Compound; Symmetry; System; Method; Remark; Result
IrSr2; Fm-3m, No. 225; -; r2SCAN meta-GGA; -; "electron-phonon interaction constant λ_el-ph 0.45; percentage of the electron-phonon coupling constant λ from the three lowest branches 64 %; superconducting critical temperature T_c 0.31 K; anisotropic T_c 0.35 K; Tc (McMillan) 0.36 K; T_c^AD 0.37 K"
AuLa2Pd2; P4/mbm, No. 127; -; r2SCAN meta-GGA; -; "unscreened plasma frequency 3.80 eV; RMS Fermi velocity 4.18 ×10⁵ m/s; figure of merit ρ_0λ 15.3 ×10⁻¹⁶ Ω m²; lowest plasma frequency ω_p 3.73 eV; largest intraband plasma frequency 3.95 eV; best-axis ρλ 13.7 ×10⁻¹⁶ Ω m²"
GaNTi2; P6_3/mmc, No. 194; -; r²SCAN+rVV10, with independent particles; -; "Im(ñ) of the film at 365 nm 2.28; film refractive index at 365 nm 2.30"
Zn2MnTeO6; C2/c; -; r²SCAN+U shifted to the HSE06 gap; -; "calculated onset energy in excess of the band gap E_g 1.19 eV; direct absorption onset at α = 10 μm⁻¹ 4.16 eV; α_direct at λ = 589 nm 0.092 per μm; ideal solar cell efficiency for a 0.5 μm thick absorber with direct absorption only 7.0 %"
K2CaZr(C2O4)4·8H2O; I-4, No. 82; -; r²SCAN+rVV10; -; "elastic tensor component C11 86.2 GPa; elastic tensor component C12 18.5 GPa; elastic tensor component C13 16.8 GPa; elastic tensor component C33 41.0 GPa; elastic tensor component C44 12.1 GPa; elastic tensor component C66 -0.2 GPa"
CuRh2Sr3; R-3c, No. 167; -; r2SCAN meta-GGA; -; "rigidity modulus 22.1 GPa; tensile modulus 57.7 GPa; Poisson coefficient 0.30; ρ_calc 5.49 g/cc; bulk modulus 47.7 GPa; universal anisotropic index 0.44"
CrTe4V2; Cm, No. 8; -; HSE06 hybrid DFT; -; calculated E_g 0.0 eV
alpha-As2Te3; C2/m; -; DFT-LDA; -; "effective isotropic shear modulus μ 26.2 GPa; isotropic Young's modulus 63.7 GPa; isotropic Poisson ratio ν 0.217; elastic stiffness c11 61.3 GPa; elastic stiffness c12 12.4 GPa; elastic stiffness c13 15.1 GPa"
GaNi2Zn; P4/mmm, No. 123; -; r2SCAN meta-GGA; -; "unscreened plasma frequency 6.55 eV; RMS Fermi velocity 5.20 ×10⁵ m/s; figure of merit ρ_0λ 7.66 ×10⁻¹⁶ Ω m²; lowest plasma frequency ω_p 5.86 eV; largest intraband plasma frequency 7.75 eV; best-axis ρλ 6.73 ×10⁻¹⁶ Ω m²"
AlPS2Se2; P222, No. 16; -; r²SCAN and r²SCAN+rVV10; signs depend on the cell's orientation; "r52 (ionic) 0.17 pm/V; r41 (ionic) 0.01 pm/V; r63 (ionic) -0.11 pm/V"
RbBa2TaO5; Immm; -; HSE06 hybrid DFT; -; calculated E_g 4.8 eV
GeMgMn; P4/nmm, No. 129; double counting: following, bands: r2scan, kelvin: 600; r²SCAN+DMFT at 600 K; -; relative DMFT spectral weight of the magnetic ions at the poorer gap edge (taken as 0 for no gap or a gap set by a wide band) 0.00 %